DFT results

r2SCAN+rVV10 and r2SCAN gives Ba3SrS4 in Cmmm a hole Fröhlich parameter α_h of 2.92, a polaronic binding energy of a hole of 99 meV, a polaron-renormalised hole mass of 1.9 mₑ and an average energy of the polar longitudinal-optic modes of 32 meV.

r2SCAN predicts that BeS2Zn in Pmc2_1, orthorhombic has a hole Fröhlich parameter α_h of 0.984, a polaronic binding energy of a hole of 54 meV, a polaron-renormalised hole mass of 0.87 mₑ and an average energy of the polar longitudinal-optic modes of 54 meV.

r2SCAN gives ordered AlAs0.5P0.5 in I-42d, tetragonal a hole Fröhlich parameter α_h of 0.374, a polaronic binding energy of a hole of 21 meV, a polaron-renormalised hole mass of 0.63 mₑ and an average energy of the polar longitudinal-optic modes of 56 meV.